r²SCAN gives the (100) surface of Pd2TiIn (space group Fm-3m) (ending in half a plane of Pd over TiIn) a work function of 4.28 eV.
r²SCAN predicts that LaCu2GeP (space group P4/nmm) has a bulk modulus of 109 GPa.
HSE gives WMoAl2 (space group Pm) (on the lattice of WMoNi2) a calculated band gap of 0.00 eV.
PET-OMAD-S (machine-learned potential) predicts that In8N3As4Bi (space group P3m1) has an elastic constant C44 of 10.36 GPa, a Poisson's ratio (Hill average) of 0.390, a longitudinal speed of sound in a polycrystal of 3.552 km/s, a transverse speed of sound in a polycrystal of 1.509 km/s and an elastic Debye temperature of 176.2 K.